Calculated properties

Calculations on wurtzite aluminium arsenide in P6_3mc with HSE06 yield a unit cell volume of 91.84 Å³ and a number of formula units Z of 2.
With PET-MAD-S 1.6 (machine-learned potential), we obtain for orthorhombic HfTi7Si8 in Pmmm a cell volume V of 237.8 Å³ and a number of formula units Z of 1.
Calculations on InOF in P21/c with rev-vdW-DF2 yield a unit cell volume (Z = 4) of 156.2 Å³.
Calculations on trigonal TiNbCN in P3m1 with WC yield a cell volume V of 42.49 Å³, a number of formula units Z of 1 and a volume per atom of 10.62 Å³.
Calculations on tetragonal LaPdGe2Sn in I4mm with r2SCAN+rVV10 yield a unit cell volume of 218.6 Å³, a number of atoms in the cell of 10 and a volume per atom of 21.86 Å³.
Calculations on tetragonal La2Ge2Br in I4_1/amd with r2SCAN+rVV10 yield a unit cell volume of 573.2 Å³ and a number of atoms in the cell of 20.
With r2SCAN, we obtain for SiGeN2O in P21 a conventional cell volume (10 atoms) of 128.0 Å³ and a volume per atom of 12.80 Å³.
With optB86b-vdW, we obtain for trigonal In4Ga2AsSb5 in P3m1 a volume of the conventional unit cell (12 atoms) of 387.9 Å³.
Calculations on tetragonal Ca2ScAg4Ge3 in P-4m2 with r2SCAN yield a unit cell volume (10 atoms) of 211.3 Å³.
Calculations on rhombohedral Pd2CuIn4 in R-3m with SevenNet-l3i5 (machine-learned potential) yield a volume of the unit cell (hexagonal axes, 21 atoms) of 449.1 Å³.
With r2SCAN, we obtain for tetragonal Y2CoIn in P4/mmm a cell volume of 92.88 Å³ and a number of atoms in the cell of 4.
Calculations on orthorhombic KTa11B4Bi2 in Pmmm with r2SCAN yield a unit cell volume (Z = 1) of 302.9 Å³.
With PBEsol, we obtain for orthorhombic Fe3Co4Ni in Amm2 a volume of the unit cell of 171.1 Å³ and a number of atoms in the cell of 16.
With PBE, we obtain for Co3NiSi8 in C2/m a unit cell volume (24 atoms) of 308.7 Å³.
With r2SCAN+rVV10, we obtain for rhombohedral BaPd3As2Te2 in R-3m a unit-cell volume (hexagonal axes, 24 atoms) of 637.9 Å³ and a volume per atom of 26.58 Å³.
Calculations on cubic MoGe in P2_13 with SevenNet-0 (machine-learned potential) yield a cell volume of 125.3 Å³, a number of formula units Z of 4 and a volume per atom of 15.66 Å³.
Calculations on Ca2SF2 in P-3m1 with r2SCAN yield a conventional cell volume (Z = 1) of 86.31 Å³.
With r2SCAN, we obtain for orthorhombic Zr5FeRh2 in Pbam a cell volume (Z = 2) of 308.0 Å³.
With GFN1-xTB (tight binding), we obtain for tetragonal Pb3HgTe4 in P4/mmm a unit-cell volume of 236.7 Å³ and a number of atoms in the cell of 8.
With PET-OMAD-S (machine-learned potential), we obtain for trigonal PdNiIn3 in P3m1 a volume of the conventional unit cell of 92.68 Å³ and a number of formula units Z of 1.
With PBE, we obtain for CdZn3SeSTe2 in Cm a unit cell volume (16 atoms) of 432.2 Å³.
Calculations on orthorhombic Fe3Co2Pt4Ni in Pmm2 with EAM (force field) yield a unit cell volume of 124.7 Å³ and a number of atoms in the cell of 10.
With r2SCAN, we obtain for monoclinic NaTlCaS2 in C2/m a unit cell volume (20 atoms) of 516.4 Å³.
With PBE, we obtain for TiAlN in P31m a cell volume of 105.8 Å³ and a number of formula units Z of 3.